Sb3 Sm2 Te1 (space group P4mm, tetragonal) was studied in r²SCAN, where its volume of the unit cell (Z = 1) equals 174.4 Å³ and its volume per atom equals 29.06 Å³. Within r²SCAN, Al1 Li1 Pt1 (space group F-43m, cubic) is found to have a cell volume of 199.6 Å³ and a number of formula units Z of 4. Within GGA-PBEsol, MgCdSSe (space group R3m) is found to have a volume of the unit cell (hexagonal axes) of 304.4 Å³ and a number of atoms in the cell of 12. Within r²SCAN, Mg3 Pt3 Zn2 (space group Immm, orthorhombic) is found to have a volume of the conventional unit cell (16 atoms) of 242.8 Å³.